First-principles data

With r2SCAN+rVV10, we obtain for KCmGeSe4 (P21) a sizes of spin moments (with spin-orbit coupling, Cm) of 6.62 μB. Calculations on Ru2CrSn (Fm-3m) with DFT (r2SCAN) yield a sizes of spin moments (with spin-orbit coupling, Cr) of 2.57 μB. With DFT (r2SCAN), we obtain for MgMn4Sn6 (I-42m) a sizes of spin moments (with spin-orbit coupling, Mn) of 3.17 μB. Calculations on CuTe4TlU (P21/m) with r2SCAN+rVV10 yield a sizes of spin moments (with spin-orbit coupling, U) of 1.87 μB. With r2SCAN+U, we obtain for Ba4MoO12Pu3 (P-1) a sizes of spin moments (with spin-orbit coupling, Pu) of 3.33 μB and a sizes of spin moments (with spin-orbit coupling, Mo) of 1.14 μB. With r2SCAN+U, we obtain for Cs6NpO6 (R-3) a sizes of spin moments (with spin-orbit coupling, Np) of 1.01 μB and a net spin moment (with spin-orbit coupling) of 0.95 μB per formula unit. With r2SCAN+rVV10, we obtain for Cd2Eu2KSb3 (Pnma) a sizes of spin moments (with spin-orbit coupling, Eu) of 6.85 μB and a net spin moment (with spin-orbit coupling) of 13.93 μB per formula unit. With r2SCAN+rVV10, we obtain for Hf3MnTe8 (R-3m) a sizes of spin moments (with spin-orbit coupling, Mn) of 3.90 μB and a net spin moment (with spin-orbit coupling) of 3.51 μB per formula unit. With r2SCAN+rVV10, we obtain for AmRa2S6 (P42/nmc) a sizes of spin moments (with spin-orbit coupling, Am) of 5.33 μB and a net spin moment (with spin-orbit coupling) of 4.85 μB per formula unit. Calculations on FeHfRhZr (F-43m) with DFT (r2SCAN) yield a sizes of spin moments (with spin-orbit coupling, Hf) of 0.24 μB, a sizes of spin moments (with spin-orbit coupling, Zr) of 0.27 μB, a sizes of spin moments (with spin-orbit coupling, Fe) of 1.80 μB, a sizes of spin moments (with spin-orbit coupling, Rh) of 0.30 μB and a net spin moment (with spin-orbit coupling) of 1.05 μB per formula unit. Calculations on CoLa8NiPt2 (P2/m) with DFT (r2SCAN) yield a sizes of spin moments (with spin-orbit coupling, Co) of 0.17 μB and a net spin moment (with spin-orbit coupling) of 0.57 μB per formula unit. With DFT (r2SCAN), we obtain for CuPtO4 (P21/c) a sizes of spin moments (with spin-orbit coupling, Cu) of 0.86 μB, a sizes of spin moments (with spin-orbit coupling, Pt) of 0.22 μB and a net spin moment (with spin-orbit coupling) of 0.90 μB per formula unit. Calculations on CrF12Sb2 (P-1) with r2SCAN+U+rVV10 yield a sizes of spin moments (with spin-orbit coupling, Cr) of 3.16 μB and a net spin moment (with spin-orbit coupling) of 4.00 μB per formula unit. With DFT (r2SCAN), we obtain for GdYScSbO7 (Imma) a sizes of spin moments (with spin-orbit coupling, Gd) of 6.84 μB. Calculations on Ac3CuMn2O9 (P-3m1) with r2SCAN+U yield a sizes of spin moments (with spin-orbit coupling, Cu) of 0.62 μB, a sizes of spin moments (with spin-orbit coupling, Mn) of 3.02 μB and a net spin moment (with spin-orbit coupling) of 6.00 μB per formula unit. Calculations on Br5Cs2FRe (I4mm) with r2SCAN+rVV10 yield a sizes of spin moments (with spin-orbit coupling, Re) of 1.30 μB. Calculations on I8MnTl6 (P-31m) with r2SCAN+U+rVV10 yield a sizes of spin moments (with spin-orbit coupling, Mn) of 4.64 μB and a net spin moment (with spin-orbit coupling) of 5.00 μB per formula unit. Calculations on Br4Cl2Cs2Pu (C2/m) with r2SCAN+U yield a sizes of spin moments (with spin-orbit coupling, Pu) of 3.72 μB. Calculations on AsO5PuRb (C2/c) with r2SCAN+U yield a sizes of spin moments (with spin-orbit coupling, Pu) of 3.31 μB and a net spin moment (with spin-orbit coupling) of 3.85 μB per formula unit. With r2SCAN+rVV10, we obtain for BrGdI2 (C2/m) a sizes of spin moments (with spin-orbit coupling, Gd) of 6.95 μB. Calculations on CeLa2Na3Te6 (C2/m) with r2SCAN+rVV10 yield a sizes of spin moments (with spin-orbit coupling, Ce) of 1.03 μB.